{"formula": "LiMnP4O12", "sg": "P1", "xc": "r²SCAN+U", "electron effective mass m* [mₑ]": 9.40}
{"formula": "ScPS4", "sg": "P-1", "xc": "LDA", "electron effective mass m* [mₑ]": 0.95}
{"formula": "Sr2HfPbO6", "sg": "R3", "xc": "PBEsol", "electron effective mass m* [mₑ]": 0.50}
{"formula": "PbZnSSe", "sg": "P6_3mc", "xc": "GLLB-SC", "electron effective mass m* [mₑ]": 1.20}
{"formula": "Li2TlAsO4", "sg": "I-42m", "xc": "r²SCAN", "electron effective mass m* [mₑ]": 0.78}
{"formula": "CsZnAs3O6", "sg": "R3", "xc": "PBEsol", "electron effective mass m* [mₑ]": 0.89}
{"formula": "Rb2PbBr3Cl", "sg": "Immm", "xc": "r²SCAN+rVV10", "electron effective mass m* [mₑ]": 0.26}
{"formula": "MgAl2O4", "sg": "R3m", "xc": "r²SCAN", "electron effective mass m* [mₑ]": 0.50}